r²SCAN+rVV10 predicts that Pd(111)/Li3As(0001) has a shortest interfacial contact distance of 2.26 Å and an interface dipole potential of 2.88 eV.
r²SCAN+rVV10 gives AcH2(111)/hexagonal CdSe(10-10) a shortest interfacial contact distance of 3.13 Å and an interface dipole potential of -2.17 eV.
r²SCAN+rVV10 predicts that P-62m TaN(11-20) on Pm-3m SrTiO3(100) has a shortest interfacial contact distance of 1.91 Å.
r²SCAN+rVV10 predicts that I4/mmm TiGa3(001) on P63mc BeO(10-10) has a shortest interfacial contact distance of 2.17 Å and an interface dipole potential of 0.67 eV.
r²SCAN+rVV10 predicts that I-42d CuAlTe2(001) on F-43m InP(100), fit 2 has a shortest interfacial contact distance of 2.23 Å.
r²SCAN+rVV10 gives TbMg(100)/BeS(100), coincidence cell 2 a shortest interfacial contact distance of 2.53 Å and an interface dipole potential of -2.76 eV.
r²SCAN+rVV10 predicts that YbHg(111)/BaMg2As2(0001) has a shortest interfacial contact distance of 2.79 Å and an interface dipole potential of -0.35 eV.
r²SCAN+rVV10 gives GaGeTe(0001)/cubic GeTe(111) a shortest interfacial contact distance of 3.38 Å and an interface dipole potential of -0.131 eV.
r²SCAN+rVV10 gives Ti3O(10-10)/TbN(100) a shortest interfacial contact distance of 1.97 Å and an interface dipole potential of 0.39 eV.
r²SCAN+rVV10 predicts that NdTe(100)/Cd2GeAs4(001) has a shortest interfacial contact distance of 2.92 Å and an interface dipole potential of -1.58 eV.
r²SCAN+rVV10 predicts that YCu5(0001)/cubic GeTe(111) has a shortest interfacial contact distance of 2.49 Å and an interface dipole potential of 0.36 eV.
r²SCAN+rVV10 gives ErAs(100)/KNbO3(100) a shortest interfacial contact distance of 2.29 Å and an interface dipole potential of 1.92 eV.
r²SCAN+rVV10 gives Pd(100)/Li3TaO4(001) a shortest interfacial contact distance of 2.21 Å and an interface dipole potential of 1.01 eV.
r²SCAN+rVV10 predicts that Ir3Si4(100)/LaOF(001) has a shortest interfacial contact distance of 1.74 Å and an interface dipole potential of 0.93 eV.
r²SCAN+rVV10 predicts that P63/mmc Ti2AlN(0001) on Fm-3m SnF3(100), fit 2 has a shortest interfacial contact distance of 1.97 Å and an interface dipole potential of -0.185 eV.
r²SCAN+rVV10 predicts that Be(0001)/ScAlN2(010) [wurtzite (10-10)] has a shortest interfacial contact distance of 1.58 Å and an interface dipole potential of 2.91 eV.
r²SCAN+rVV10 predicts that Th(100)/Sr4P2O(001) has a shortest interfacial contact distance of 3.03 Å and an interface dipole potential of 1.58 eV.
r²SCAN+rVV10 gives Hf5Al3N(0001)/hexagonal CdS(10-10) a shortest interfacial contact distance of 2.53 Å and an interface dipole potential of -1.55 eV.
r²SCAN+rVV10 gives NbAs2(001)/Mo2N(101) a shortest interfacial contact distance of 2.45 Å and a contact potential difference Φ(film) − Φ(substrate) of 0.377 eV.
r²SCAN+rVV10 gives LaTe(100)/Pb2OClF(010) a shortest interfacial contact distance of 2.88 Å and an interface dipole potential of -0.689 eV.
r²SCAN+rVV10 gives BaSnF6(01-12)/Ag2O(100) a shortest interfacial contact distance of 2.49 Å and an interface dipole potential of 0.48 eV.
r²SCAN+rVV10 gives hexagonal La(0001)/Bi2O2Se(101) a shortest interfacial contact distance of 2.35 Å.
r²SCAN+rVV10 predicts that Fm-3m Cu(111) on P-3m1 MgBr2(0001) has a shortest interfacial contact distance of 3.16 Å and an interface dipole potential of 0.853 eV.
r²SCAN+rVV10 gives P43212 SiO2(001) on Fm-3m LuN(100) a shortest interfacial contact distance of 1.69 Å and an interface dipole potential of 1.31 eV.
r²SCAN+rVV10 predicts that R-3m PdCoO2(01-12) on Pnma SnSe(100) has a shortest interfacial contact distance of 2.27 Å and an interface dipole potential of 0.70 eV.
r²SCAN+rVV10 predicts that Pt(100)/BaHfN2(001) has a shortest interfacial contact distance of 2.04 Å and an interface dipole potential of 4.65 eV.
r²SCAN+rVV10 gives Ccce AuSn4(010) on Fm-3m NaBr(100) a shortest interfacial contact distance of 3.20 Å and an interface dipole potential of 0.325 eV.
r²SCAN+rVV10 predicts that Fm-3m ScS(100) on Pmn21 Cu2ZnSiS4(010) has a shortest interfacial contact distance of 2.74 Å and an interface dipole potential of -0.574 eV.
r²SCAN+rVV10 predicts that Ca(100)/cubic CsPbBr3(100) has a shortest interfacial contact distance of 2.76 Å.
r²SCAN+rVV10 gives NbP(001)/Ti9Se2(010) a shortest interfacial contact distance of 2.53 Å.
r²SCAN+rVV10 gives WSi2(001)/GaP(110) a shortest interfacial contact distance of 2.28 Å and an interface dipole potential of -0.225 eV.
r²SCAN+rVV10 predicts that NaBr(110)/Cu2O(110) has a shortest interfacial contact distance of 2.25 Å.